DFT results

crystal; space group; functional; electronic density of states at the Fermi level N(E_F) [per eV per atom]
La₄PtAu₃; Pmm2, No. 25; r²SCAN; 0.82
Sc₂AsTe; P6₃/mmc, No. 194; r²SCAN; 0.54
YMgRhPd; F4̄3m, No. 216; r²SCAN; 0.50
Ti₂Ge; P6₃/mmc, No. 194; r²SCAN; 0.084
EuPt2InSi; P4/nmm; r²SCAN; 0.73
CoGaGe₂; Cmcm, No. 63; r²SCAN; 0.32
LaHfTaIr₂; I4̄m2, No. 119; r²SCAN; 0.56
Rb3Y2ThS6; C2/m; r²SCAN+rVV10; 0.36